tantalum monosulfide (TaS) (space group R-3m, rhombohedral) by PBE => total spin moment per formula unit 0.00 μB
BeHgSe2 (space group I-42d, tetragonal) by HSE06 => net moment per formula unit 0.00 μB
SrCoPd (space group P4/nmm) by r2SCAN => magnetic moment per formula unit 0.00 μB
La3SnTe2 (space group C2/c) by r2SCAN+rVV10 => magnetic moment 0.00 μB/formula unit
Li3Nb7Pd2 (space group P4/mmm, tetragonal) by r2SCAN => magnetic moment 0.00 μB/formula unit
Cu2P2Y (space group P-3m1, trigonal) by r2SCAN => magnetic moment 0.00 μB/formula unit
NaPrTe2 (space group R-3m, rhombohedral) by r2SCAN+rVV10 (remark: 4f moments left out) => total magnetic moment per formula unit 0.00 μB
Al2AsP (space group P-4m2) by r2SCAN => total spin moment 0.00 μB per formula unit
F8MoV (space group P-1, triclinic) by r2SCAN+U+rVV10 (remark: the magnetic order is undecided) => total magnetic moment 0.00 μB per formula unit
antimony trifluoride (SbF3) (space group Ama2, orthorhombic) by r2SCAN+D4 => magnetic moment 0.00 μB/formula unit
V2S3Se (space group Pm) by r2SCAN+rVV10 => total spin moment 2.1 μB per formula unit
AlCl6Ir (space group P2/c, monoclinic) by r2SCAN+rVV10 => net magnetic moment 0.00 μB/formula unit
In2IrO6 (space group P42/mnm, tetragonal) by LDA => magnetic moment 0.00 μB/formula unit
Se3SnSr2 (space group Imm2, orthorhombic) by r2SCAN+rVV10 => net magnetisation 0.00 μB per formula unit
Prussian blue analogue C6CrCsMnN6 by r2SCAN => magnetic moment 2.00 μB/formula unit
CoMnRhSn (space group Pmmm, orthorhombic) by PBEsol+SOC (remark: another spin order may be lower) => total magnetic moment 4.82 μB/formula unit